First-principles data

Cs<sub>4</sub>Pr<sub>3</sub>DyS<sub>8</sub> in R-3m
functional: r2SCAN+rVV10
nearest neighbours (Dy–S): 2.79 Å
nearest neighbours (Pr–S): 2.87 Å
nearest neighbours (Cs–S): 3.47 Å

amorphous Ti<sub>0.3</sub>Zr<sub>0.28</sub>Si<sub>0.26</sub>Nb<sub>0.16</sub>O<sub>2.08</sub>
functional: r2SCAN+rVV10
remark: a learned potential made the glass
density: 3.924 g/cm³
Young's modulus: 88.607 GPa
mean coordination of the cations: 5.304
mean bond length: 1.935 Å
formation energy: -3.195 eV/atom

Nb4SiTe4 in Pbam
functional: r2SCAN+rVV10
elastic constant (C44): 13.9 GPa
elastic constant (C55): 11.2 GPa
elastic constant (C66): 12.8 GPa

MgNiIrSn in I-4m2
functional: r²SCAN
mean Bader charge (Mg): 1.62 e
mean Bader charge (Ni): -0.35 e
mean Bader charge (Ir): -1.70 e
mean Bader charge (Sn): 0.43 e

Bi<sub>14</sub>CrO<sub>24</sub> in P1
functional: r²SCAN
field gradient Vzz (Cr): 0.98 ×10²¹ V/m²
field gradient's asymmetry (Cr): 0.67
quadrupole coupling size (Cr): 3.54 MHz
highest NQR line (Cr): 1.90 MHz

Li3Sm2DyTe6 in No. 12
functional: r2SCAN+rVV10
hole mass (normal to the ab plane): 0.25 m_e
hole mass (along b): 1.4 m_e
hole mass (along a): 1.4 m_e

Cu2ZnGeS3Te in Cm
functional: GAM
energy of formation: -0.25 eV/atom

Ho<sub>3</sub>ScO<sub>6</sub> in R-3
functional: r2SCAN+rVV10
remark: 4f moments left out
net moment: 0.00 μB/atom

pucherite (BiVO<sub>4</sub>)
functional: r2SCAN shifted to the HSE06 gap
refractive index at 589 nm (along a): 2.47
refractive index at 589 nm (along b): 2.43
refractive index at 589 nm (along c): 2.50
expt.: refractive index 2.51 (pucherite, at 671 nm, greatest principal value), refractive index 2.5 (pucherite, orthorhombic, at 671 nm, middle principal value, lithium line)

AgIn<sub>5</sub>Te<sub>8</sub> in P-42m, gap: HSE06, wavelength: 589, thickness: 500
functional: an independent-particle absorption spectrum (r2SCAN+rVV10, shifted to HSE06's gap)
computed height of the onset of absorption above the band gap: 0.09 eV
refractive index at 589 nm: 3.50
birefringence at 589 nm: 0.300

Cs<sub>2</sub>TeO<sub>4</sub> in Pnma
functional: r2SCAN+rVV10
net moment: 0.00 μB/atom

Ba4GeP in I41/amd
functional: r²SCAN
resistivity times mean free path along worst axis: 72.2 ×10⁻¹⁶ Ω m²
spin polarisation of current: 100 %

Y<sub>3</sub>Zn<sub>2</sub>N<sub>4</sub> in R-3m
functional: r²SCAN
shear modulus: 105 GPa
Young's modulus: 257 GPa

CsCl-type LaIn in Pm-3m
functional: r²SCAN
strongest Raman line efficiency: 0 ×10⁻⁹ per cm per sr
total Raman efficiency: 0 ×10⁻⁹ per cm per sr

Ag<sub>2</sub>Au<sub>2</sub>Zn<sub>3</sub> in C2/m
functional: r²SCAN
interband ε2 (3 eV): 5.6
interband ε2 (5 eV): 3.8

K<sub>2</sub>O<sub>2</sub> in Cmce
functional: r²SCAN
bulk modulus: 37 GPa